Calculated properties

At the DFT-r2SCAN level, Sc2MgAu3 [P-3m1, no. 164] shows an energy above hull (E_hull) of 2 meV/atom, an E_coh of 4.15 eV atom⁻¹, a DOS at the Fermi level of 0.53 per eV per atom, a bare Sommerfeld coefficient of 7.56 mJ/(mol K²), a density ρ of 10.4 g/cm3 and an energy of formation including the spin-orbit interaction of -0.831 eV atom⁻¹. At the r2SCAN+rVV10 level, a-Ge9Sb16Se75 (remark: a learned potential made the glass) shows a phonon contribution to the entropy at 300 K of 5.23 k_B per atom and a zero-point energy of 24.5 meV/atom. According to PBEsol+DMFT, the (100) surface of NiBi4 [P4/nbm] (9.7 Å film) has an electronic heat capacity coefficient of 5.760 mJ/(mol K²). According to DFT-r2SCAN, LaCoAuGe2 [I-4m2, no. 119] has an energy above hull (E_hull) of 59 meV/atom, an E_coh of 4.54 eV atom⁻¹, a DOS at the Fermi level of 0.30 per eV per atom, a bare Sommerfeld coefficient of 3.55 mJ/(mol K²), a density ρ of 9.30 g/cm3 and an energy of formation including the spin-orbit interaction of -0.582 eV atom⁻¹. At the DFT-r2SCAN level, TbCd3 [P63/mmc, no. 194] shows an energy above hull (E_hull) of 0.0 meV/atom, a DOS at the Fermi level of 0.46 per eV per atom, a bare Sommerfeld coefficient of 4.36 mJ/(mol K²) and a density ρ of 8.89 g/cm3. According to DFT-r2SCAN, melilite-type Dy2Be2GeO7 has an isochoric molar heat capacity at 50 K of 29 J/(mol K), an isochoric molar heat capacity at 100 K of 77 J/(mol K), an isochoric molar heat capacity at 200 K of 155 J/(mol K), an isochoric molar heat capacity at 298 K of 204 J/(mol K), an isochoric molar heat capacity at 600 K of 266 J/(mol K) and an isochoric molar heat capacity at 1000 K of 286 J/(mol K). According to DFT-r2SCAN, Sc5Ni4Ir [P4/mmm, no. 123] has an energy above hull (E_hull) of 11 meV/atom, an E_coh of 5.19 eV atom⁻¹, a DOS at the Fermi level of 0.57 per eV per atom, a bare Sommerfeld coefficient of 13.3 mJ/(mol K²), a density ρ of 6.85 g/cm3 and an energy of formation including the spin-orbit interaction of -0.595 eV atom⁻¹. At the PBEsol+DMFT level, TiGa2 [Cmmm, no. 65] (uniaxially strained by -2.4% along [010]) shows an electronic heat capacity coefficient of 2.976 mJ/(mol K²).